CuZn<sub>2</sub>AlSe<sub>4</sub> in I-42m; r2SCAN (remark: signs depend on the cell's orientation); piezoelectric constant e<sub>14</sub>: -0.05 C m⁻²; piezoelectric constant e<sub>36</sub>: -0.02 C m⁻²
sulvanite-type copper tantalum sulfide; r2SCAN (remark: signs depend on the cell's orientation); piezoelectric constant e<sub>14</sub>: -0.10 C m⁻²
TlErP<sub>2</sub>Se<sub>6</sub> in P2<sub>1</sub>; r²SCAN+rVV10 and r²SCAN (remark: signs depend on the cell's orientation); piezoelectric constant e<sub>14</sub>: 0.09 C m⁻²; piezoelectric constant e<sub>16</sub>: -0.08 C m⁻²; piezoelectric constant e<sub>21</sub>: -0.10 C m⁻²; piezoelectric constant e<sub>22</sub>: -0.11 C m⁻²; piezoelectric constant e<sub>23</sub>: -0.03 C m⁻²; piezoelectric constant e<sub>25</sub>: 0.09 C m⁻²
BaAu2SnSe4 in I222; r²SCAN+rVV10 and r²SCAN (remark: signs depend on the cell's orientation); piezoelectric constant e<sub>14</sub>: -0.07 C m⁻²; piezoelectric constant e<sub>25</sub>: 0.08 C m⁻²; piezoelectric constant e<sub>36</sub>: -0.02 C m⁻²
NiAlW2O8 in P1; r²SCAN+U and HSE06 (remark: signs depend on the cell's orientation); piezoelectric constant e<sub>21</sub>: 0.18 C m⁻²; piezoelectric constant e<sub>22</sub>: -0.47 C m⁻²; piezoelectric constant e<sub>23</sub>: -0.31 C m⁻²; piezoelectric constant e<sub>24</sub>: 0.16 C m⁻²; piezoelectric constant e<sub>25</sub>: -0.12 C m⁻²; piezoelectric constant e<sub>26</sub>: 0.14 C m⁻²
Zn<sub>2</sub>GaTaN<sub>4</sub> in Pmn2<sub>1</sub>; r2SCAN (remark: signs depend on the cell's orientation); piezoelectric constant e<sub>15</sub>: 0.11 C m⁻²; piezoelectric constant e<sub>24</sub>: 0.27 C m⁻²; piezoelectric constant e<sub>31</sub>: 0.30 C m⁻²; piezoelectric constant e<sub>32</sub>: 0.28 C m⁻²; piezoelectric constant e<sub>33</sub>: -0.78 C m⁻²
Lu2Ge2O7 in P41212; r2SCAN (remark: signs depend on the cell's orientation); piezoelectric constant e<sub>14</sub>: -0.11 C m⁻²
copper aluminum ditelluride in Pm; r²SCAN+rVV10 and r²SCAN (remark: signs depend on the cell's orientation); piezoelectric constant e<sub>11</sub>: -0.11 C m⁻²; piezoelectric constant e<sub>12</sub>: -0.12 C m⁻²; piezoelectric constant e<sub>13</sub>: 0.02 C m⁻²; piezoelectric constant e<sub>15</sub>: 0.11 C m⁻²; piezoelectric constant e<sub>24</sub>: -0.22 C m⁻²; piezoelectric constant e<sub>26</sub>: -0.07 C m⁻²
indium manganite in P6<sub>3</sub>cm; r²SCAN+U and HSE06 (remark: signs depend on the cell's orientation); piezoelectric constant e<sub>15</sub>: 0.14 C m⁻²; piezoelectric constant e<sub>31</sub>: 0.13 C m⁻²; piezoelectric constant e<sub>33</sub>: -0.57 C m⁻²
Rb<sub>2</sub>Bi<sub>2</sub>(SeO<sub>3</sub>)<sub>3</sub>F<sub>2</sub> in Cm; r2SCAN (remark: signs depend on the cell's orientation); piezoelectric constant e<sub>31</sub>: 0.30 C m⁻²; piezoelectric constant e<sub>32</sub>: 0.45 C m⁻²; piezoelectric constant e<sub>33</sub>: 0.12 C m⁻²; piezoelectric constant e<sub>35</sub>: -0.22 C m⁻²
Zn<sub>2</sub>Sn<sub>2</sub>AsP<sub>3</sub> in C2; r2SCAN (remark: signs depend on the cell's orientation); piezoelectric constant e<sub>34</sub>: 0.02 C m⁻²; piezoelectric constant e<sub>36</sub>: 0.03 C m⁻²
cadmium sulfide in R3m; r²SCAN+rVV10 and r²SCAN (remark: signs depend on the cell's orientation); piezoelectric constant e<sub>15</sub>: -0.22 C m⁻²; piezoelectric constant e<sub>22</sub>: 0.06 C m⁻²; piezoelectric constant e<sub>31</sub>: -0.25 C m⁻²; piezoelectric constant e<sub>33</sub>: 0.48 C m⁻²
MgCd<sub>2</sub>S<sub>3</sub> in Imm2; r2SCAN (remark: signs depend on the cell's orientation); piezoelectric constant e<sub>15</sub>: -0.29 C m⁻²; piezoelectric constant e<sub>24</sub>: 0.30 C m⁻²; piezoelectric constant e<sub>31</sub>: -0.31 C m⁻²; piezoelectric constant e<sub>32</sub>: 0.30 C m⁻²; piezoelectric constant e<sub>33</sub>: 0.01 C m⁻²
CuInAl4Se8 in C2; r2SCAN (remark: signs depend on the cell's orientation); piezoelectric constant e<sub>14</sub>: -0.01 C m⁻²; piezoelectric constant e<sub>16</sub>: 0.12 C m⁻²; piezoelectric constant e<sub>21</sub>: 0.16 C m⁻²; piezoelectric constant e<sub>22</sub>: -0.04 C m⁻²; piezoelectric constant e<sub>23</sub>: -0.14 C m⁻²; piezoelectric constant e<sub>25</sub>: -0.02 C m⁻²
MgCoFe<sub>4</sub>O<sub>8</sub> in R3m; r²SCAN+U and HSE06 (remark: signs depend on the cell's orientation); piezoelectric constant e<sub>15</sub>: 0.06 C m⁻²; piezoelectric constant e<sub>22</sub>: -0.15 C m⁻²; piezoelectric constant e<sub>31</sub>: 0.00 C m⁻²; piezoelectric constant e<sub>33</sub>: -0.20 C m⁻²
InGa<sub>2</sub>As<sub>3</sub> in Cc; r²SCAN+rVV10 and r²SCAN (remark: signs depend on the cell's orientation); piezoelectric constant e<sub>31</sub>: -0.09 C m⁻²; piezoelectric constant e<sub>32</sub>: -0.10 C m⁻²; piezoelectric constant e<sub>33</sub>: 0.17 C m⁻²; piezoelectric constant e<sub>35</sub>: 0.00 C m⁻²
Mg2NbVO6 in R3; r²SCAN+U and HSE06 (remark: signs depend on the cell's orientation); piezoelectric constant e<sub>11</sub>: 0.53 C m⁻²; piezoelectric constant e<sub>14</sub>: 0.33 C m⁻²; piezoelectric constant e<sub>15</sub>: -0.32 C m⁻²; piezoelectric constant e<sub>22</sub>: 0.22 C m⁻²; piezoelectric constant e<sub>31</sub>: -0.05 C m⁻²; piezoelectric constant e<sub>33</sub>: 0.91 C m⁻²
Nb<sub>12</sub>MoO<sub>33</sub> in P1; r2SCAN (remark: signs depend on the cell's orientation); piezoelectric constant e<sub>11</sub>: -0.04 C m⁻²; piezoelectric constant e<sub>12</sub>: 0.08 C m⁻²; piezoelectric constant e<sub>13</sub>: -0.08 C m⁻²; piezoelectric constant e<sub>14</sub>: -0.13 C m⁻²; piezoelectric constant e<sub>15</sub>: 0.00 C m⁻²; piezoelectric constant e<sub>16</sub>: 0.00 C m⁻²
rubidium zinc phosphate in P2<sub>1</sub>; r2SCAN (remark: signs depend on the cell's orientation); piezoelectric constant e<sub>14</sub>: 0.08 C m⁻²; piezoelectric constant e<sub>16</sub>: -0.12 C m⁻²; piezoelectric constant e<sub>21</sub>: 0.06 C m⁻²; piezoelectric constant e<sub>22</sub>: 0.43 C m⁻²; piezoelectric constant e<sub>23</sub>: 0.17 C m⁻²; piezoelectric constant e<sub>25</sub>: 0.02 C m⁻²
Sr3CaSn4O12 in Pm; r2SCAN (remark: signs depend on the cell's orientation); piezoelectric constant e<sub>11</sub>: -0.15 C m⁻²; piezoelectric constant e<sub>12</sub>: 0.16 C m⁻²; piezoelectric constant e<sub>13</sub>: -0.03 C m⁻²; piezoelectric constant e<sub>15</sub>: -0.09 C m⁻²; piezoelectric constant e<sub>24</sub>: -0.14 C m⁻²; piezoelectric constant e<sub>26</sub>: -0.11 C m⁻²
TeSe<sub>3</sub>O<sub>9</sub> in Cc; r2SCAN (remark: signs depend on the cell's orientation); piezoelectric constant e<sub>11</sub>: -1.14 C m⁻²; piezoelectric constant e<sub>12</sub>: -0.35 C m⁻²; piezoelectric constant e<sub>13</sub>: -0.09 C m⁻²; piezoelectric constant e<sub>15</sub>: -0.14 C m⁻²; piezoelectric constant e<sub>24</sub>: 0.14 C m⁻²; piezoelectric constant e<sub>26</sub>: -0.40 C m⁻²
YCuSe<sub>2</sub> in P3m1; r2SCAN (remark: signs depend on the cell's orientation); piezoelectric constant e<sub>15</sub>: -0.20 C m⁻²; piezoelectric constant e<sub>22</sub>: 0.19 C m⁻²; piezoelectric constant e<sub>31</sub>: -0.08 C m⁻²; piezoelectric constant e<sub>33</sub>: -0.18 C m⁻²
BaAg<sub>2</sub>SiTe<sub>2</sub>Se<sub>2</sub> in C2; r²SCAN+rVV10 and r²SCAN (remark: signs depend on the cell's orientation); piezoelectric constant e<sub>14</sub>: 0.02 C m⁻²; piezoelectric constant e<sub>16</sub>: -0.31 C m⁻²; piezoelectric constant e<sub>21</sub>: -0.53 C m⁻²; piezoelectric constant e<sub>22</sub>: -0.20 C m⁻²; piezoelectric constant e<sub>23</sub>: -0.27 C m⁻²; piezoelectric constant e<sub>25</sub>: 0.07 C m⁻²
niobium oxytriiodide in C2; r²SCAN+rVV10 and r²SCAN (remark: signs depend on the cell's orientation); piezoelectric constant e<sub>14</sub>: 0.00 C m⁻²; piezoelectric constant e<sub>16</sub>: -0.03 C m⁻²; piezoelectric constant e<sub>21</sub>: -0.01 C m⁻²; piezoelectric constant e<sub>22</sub>: -2.61 C m⁻²; piezoelectric constant e<sub>23</sub>: 0.02 C m⁻²; piezoelectric constant e<sub>25</sub>: 0.00 C m⁻²